First-principles data

According to r²SCAN, CdHgS2 (I-42d) has a lowest optical phonon at the zone centre (negative if imaginary) of 27.52 cm⁻¹, a mean linear thermal expansion coefficient at 300 K of 2.150 10⁻⁶/K, a mean Grüneisen parameter at 300 K of 0.256, a heat capacity at constant pressure at 300 K of 93.44 J/(mol K) and an entropy at 298.15 K of 162.92 J/(mol K).
According to r²SCAN+rVV10, Tl3USb2Se6 (C2/m, no. 12) has an energy above hull of 33 meV/atom, a cohesive energy of 3.56 eV/atom, a states at Fermi level of 0.20 per eV per atom, an unenhanced Sommerfeld coefficient of 5.6 mJ/(mol K²), a density of 7.48 g/cm³ and a formation energy with spin-orbit coupling of -0.609 eV/atom.
According to r²SCAN, lithium metaborate dihydrate (LiB(OH)4) (Pbca, no. 61) has an isochoric heat capacity (50 K) of 13 J/(mol K), an isochoric heat capacity (100 K) of 36 J/(mol K), an isochoric heat capacity (200 K) of 78 J/(mol K), an isochoric heat capacity (298 K) of 113 J/(mol K), an isochoric heat capacity (600 K) of 173 J/(mol K) and an isochoric heat capacity (1000 K) of 203 J/(mol K).
At the r²SCAN level, Pd2PtCu2Au2 (C2/m) shows an energy above hull of 63 meV/atom, a cohesive energy of 4.16 eV/atom, a states at Fermi level of 0.48 per eV per atom, an unenhanced Sommerfeld coefficient of 7.91 mJ/(mol K²), a density of 14.85 g/cm³ and a formation energy with spin-orbit coupling of -0.090 eV/atom.
According to r²SCAN, La6PaO12 (R-3, no. 148) has an energy above hull of 27 meV/atom, a cohesive energy of 7.04 eV/atom, a states at Fermi level of 0.53 per eV per atom, an unenhanced Sommerfeld coefficient of 23.9 mJ/(mol K²), a density of 6.53 g/cm³ and a formation energy with spin-orbit coupling of -3.675 eV/atom.
At the PBEsol+DMFT level, Pb2IrRhN2 (Pmmm, no. 47) shows an electronic heat capacity coefficient γ of 5.610 mJ/(mol K²).
At the r²SCAN level, Y2ScPt3Si4 (P-4m2, no. 115) shows an energy above hull of 89 meV/atom, a cohesive energy of 5.90 eV/atom, a states at Fermi level of 0.33 per eV per atom, an unenhanced Sommerfeld coefficient of 7.8 mJ/(mol K²), a density of 8.48 g/cm³ and a formation energy with spin-orbit coupling of -1.100 eV/atom.
According to r²SCAN, Nb5Rh (Cmmm) has an energy above hull of 25 meV/atom, a cohesive energy of 6.46 eV/atom, a states at Fermi level of 0.78 per eV per atom, an unenhanced Sommerfeld coefficient of 11.10 mJ/(mol K²) and a density of 9.14 g/cm³.
According to r²SCAN+rVV10, Sn2Bi2Po5 (P-3m1, no. 164) has a cohesive energy of 2.85 eV/atom, a states at Fermi level of 0.002 per eV per atom, an unenhanced Sommerfeld coefficient of 0.045 mJ/(mol K²), a density of 8.84 g/cm³ and a formation energy with spin-orbit coupling of -0.077 eV/atom.
At the r²SCAN, quasi-harmonic to first order, at constant pressure, with the electrons' part, if any level, NaGe2N3 (Cmc2_1, no. 36) shows a heat capacity at constant pressure at 300 K by r2SCAN of 107.4 J/(mol K).
At the r²SCAN level, Nb2VFe3 (P6_3/mmc, no. 194) shows an energy above hull of 0.0 meV/atom, a cohesive energy of 5.34 eV/atom, a states at Fermi level of 0.54 per eV per atom, an unenhanced Sommerfeld coefficient of 7.62 mJ/(mol K²) and a density of 8.04 g/cm³.
At the r²SCAN level, Cs3LiCd2F9 (P-3m1) shows an energy above hull of 33 meV/atom, a cohesive energy of 3.53 eV/atom, a states at Fermi level of 0.21 per eV per atom, an unenhanced Sommerfeld coefficient of 7.7 mJ/(mol K²) and a density of 5.27 g/cm³.
According to r²SCAN, L12 titanium trialuminide (TiAl3) (Pm-3m, no. 221) has a mean linear thermal expansion coefficient at 300 K of 10.75 10⁻⁶/K, a mean Grüneisen parameter at 300 K of 1.573, a heat capacity at constant pressure at 300 K of 90.00 J/(mol K) and an entropy at 298.15 K of 88.36 J/(mol K). When TiAl3 (I4/mmm) is measured, the linear thermal expansion coefficient is 13.5 10⁻⁶/K. When TiAl3 (γ, I4/mmm) is measured, the standard entropy is 94.6 J/(mol K) (298 K). When TiAl3 (I4/mmm) is measured, the heat capacity is 98.38 J/(mol K) (298 K).
At the r²SCAN level, HfTa4W (C2/m, no. 12) shows an energy above hull of 91 meV/atom, a cohesive energy of 7.65 eV/atom, a states at Fermi level of 1.17 per eV per atom, an unenhanced Sommerfeld coefficient of 16.62 mJ/(mol K²), a density of 16.47 g/cm³ and a formation energy with spin-orbit coupling of 0.044 eV/atom.
According to r²SCAN+U, SnVO4 (I4_1md, no. 109) has an isochoric heat capacity (50 K) of 11.4 J/(mol K), an isochoric heat capacity (100 K) of 39.0 J/(mol K), an isochoric heat capacity (200 K) of 84.6 J/(mol K), an isochoric heat capacity (298 K) of 110.4 J/(mol K), an isochoric heat capacity (600 K) of 137.4 J/(mol K) and an isochoric heat capacity (1000 K) of 145.2 J/(mol K).
According to PBEsol+DMFT, Ta3Mo2Fe (P4/mmm) has an electronic heat capacity coefficient γ of 16.668 mJ/(mol K²).